First-principles data

Ca2LiSi3 (space group Pnnm, orthorhombic); r²SCAN; silicon 3p occupation number per atom: 3.5; DOS-weighted average of E − EF over occupied Si 3p states: -2.63 eV
GaRhSc2 (space group Fm-3m, cubic); r²SCAN; scandium 3d occupation number per atom: 1.8; DOS-weighted average of E − EF over occupied Sc 3d states: -2.19 eV; rhodium 4d occupation number per atom: 8.4; DOS-weighted average of E − EF over occupied Rh 4d states: -2.71 eV; gallium 4s occupation number per atom: 1.3; DOS-weighted average of E − EF over occupied Ga 4s states: -6.82 eV
ordered Rb2.5K0.5Bi (space group P-6m2, hexagonal); r2SCAN+rVV10; bismuth 6p occupation number per atom: 4.7; occupied Bi 6p band center relative to the valence band maximum: -0.41 eV
ordered Sr1.5Ca1.5Zn2 (space group Amm2, orthorhombic); r²SCAN; zinc 3d occupation number per atom: 10; DOS-weighted average of E − EF over occupied Zn 3d states: -7.33 eV